DFT results

At the ensemble Monte Carlo (on r2SCAN's valleys corrected by HSE06) level, CuHgZnGaSeS3 [P1] (bands: hse06, direction: fastest, kelvin: 300, field: 100, length: 50) shows an electron peak velocity v_peak of 1.74 10⁷ cm/s, a field E at which electron v_d reaches 90% of v_max of 25 kV/cm, an electron peak-velocity field of 34 kV/cm, a drop in electron drift velocity from its peak to its value at twice the peak field of 26 %, an electron drift velocity at 100 kV/cm of 1.05 10⁷ cm/s and a mean electron energy ⟨E⟩ (F = 100 kV/cm) of 0.792 eV.
At the r2SCAN+rVV10 level, FeSb2 [Pnnm] shows a magnetization M of 0.00 μB per atom.
At the DFT-PBEsol level, RbK2P [Fm-3m] shows an electron band mass of 0.15 m0.
According to DFT-HSE06, K2Mg3O4 [C2/c] has a theoretical energy band gap of 4.56 eV.
At the r2SCAN+rVV10 level, PbCdGe2Cl8 [P-1] shows an E_above_hull of 57 meV/atom, an atomization energy per atom of 3.07 eV/atom, a theoretical density of 3.76 g/cm^3 and a spin-orbit-corrected formation energy per atom of -1.120 eV/atom.
At the DFT (LDA) level, TeSe2 [Pa-3] (remark: doubtful: it includes the strain energy of another functional's geometry) shows an E − E(P41212) of 26.74 meV/atom.
According to r2SCAN with spin–orbit coupling, valence-band holes in PtGeS [Pca21] (remark: The undoped crystal's own electrons and holes change the coefficient by 10 μV/K or more up to 10¹⁸ per cm³ at 900 K, and the second set's often at heavier doping and lower temperature too. Those values hang on the gap, and on giving electrons and holes the same relaxation time. r2SCAN usually makes a gap too narrow. HSE06 gives these bands a gap of 1.39 eV) has a S at carrier concentration 1e+18 cm⁻³ and T = 300 K of 549 μV/K, a S at carrier concentration 1e+19 cm⁻³ and T = 300 K of 356 μV/K, a S at carrier concentration 1e+20 cm⁻³ and T = 300 K of 189 μV/K and a S at carrier concentration 1e+21 cm⁻³ and T = 300 K of 66 μV/K.
According to DFT-r2SCAN, the (101) surface of CoPd2Pt [P4mm] (ending in Pd over Pt) has a work function φ of 4.91 eV.
According to MACE-MPA-0 (machine-learned potential), NiGeO3 [R-3] has a lowest Γ-point phonon frequency excluding acoustic modes (imaginary reported as negative) of 157.5 cm-1.
At the DFT-r2SCAN level, Mn6FeCo [P4/mmm] shows an interband part of Im ε(ω) at a photon energy of 0.5 eV of 24, an interband part of Im ε(ω) at a photon energy of 0.75 eV of 35, an interband part of Im ε(ω) at a photon energy of 1 eV of 40, an interband part of Im ε(ω) at a photon energy of 1.25 eV of 38, an interband part of Im ε(ω) at a photon energy of 1.5 eV of 33 and an interband part of Im ε(ω) at a photon energy of 2 eV of 28.
At the DFT-HSE06 level, In3S4 [Fd-3m] shows a theoretical energy band gap of 0.00 eV.
At the DFT-r2SCAN level, the 99Ru Mössbauer spectrum of Y2Ru3Ge [R-3m] shows a Ru Mössbauer shift δ (w.r.t. Ru metal) of -0.12 mm/s, an e²qQ for Ru of 0.50 mm/s, an EFG tensor eigenvalue V_zz for Ru of 6.41 ×10²¹ V/m² and a ruthenium electric field gradient (EFG) asymmetry parameter of 0.92.
At the r2SCAN+rVV10 level, Cs3La3UTe8 [R-3m] shows a magnetization M of 0.13 μB per atom.
According to PET-OMat-S (machine-learned potential), MgLi2SiS4 [I-42m] has an enthalpy of formation of -1.17 eV/atom.
According to LAK, Zn4IrCu [I4/mmm] (remark: doubtful: it includes the strain energy of another functional's geometry) has an enthalpy of formation of -0.28 eV/atom.
According to r2SCAN+rVV10, C2H12BI3N2 [P21/m] has a 44 component of the elastic stiffness tensor in Voigt notation of 1.4 GPa, a 55 component of the elastic stiffness tensor in Voigt notation of 10.6 GPa, a 66 component of the elastic stiffness tensor in Voigt notation of 3.3 GPa, a 15 component of the elastic stiffness tensor in Voigt notation of -1.6 GPa, a 25 component of the elastic stiffness tensor in Voigt notation of 1.8 GPa and a 35 component of the elastic stiffness tensor in Voigt notation of -9.1 GPa.